BiFeO4 in P2/c, start: r²SCAN | spin-polarised G0W0@r2SCAN | energy of the lowest unoccupied d state above the CBM (G0W0 from r2SCAN): 1.08 eV
Ni2MoO4 in Fd-3m, start: r²SCAN | spin-polarised G0W0@r2SCAN | energy of the lowest unoccupied d state above the CBM (G0W0 from r2SCAN): 0.00 eV